Simulation summary

crystal & space group & functional & mean linear expansion coefficient α at 300 K [ppm/K] & Grüneisen constant γ at 300 K & molar heat capacity at constant pressure and 300 K [J/(mol K)] & entropy (298.15 K) [J/(mol K)] & experiment \\
\hline
rock-salt rubidium iodide (RbI) & Fm-3m & GGA-PBEsol & 41.54 & 1.622 & 52.54 & 118.24 & linear thermal expansion coefficient 38.8 10⁻⁶/K (NaCl structure, 300 K, X-ray), Grüneisen parameter 1.51 (NaCl structure, 298 K, thermal expansion data), heat capacity 53.18 J/(mol K) (298 K), standard entropy 118 J/(mol K) (cubic, 298 K) \\